r2SCAN+rVV10 run on trigonal Te (P3121), at 3 GPa finished: min. optical phonon freq. at Γ (imag. as negative) = 88.02 cm⁻¹
r2SCAN meta-GGA run on tetragonal La3Ta2N6 (I4/mmm, #139) finished: net spin moment = 0.00 μ_B/atom
DFT (PBE) run on Mg2Zn3O5 (Imm2), -4.5% uniaxial strain along [100] (remark: doubtful) finished: hole eff. mass (directional harmonic avg.) = 0.780 m₀
EAM (force field) run on hcp rhenium (P6_3/mmc, #194), -2.4% isotropic strain within the (0001) plane (remark: without LO-TO splitting) finished: highest phonon wavenumber at q = 0 (without LO–TO splitting) = 250 cm⁻¹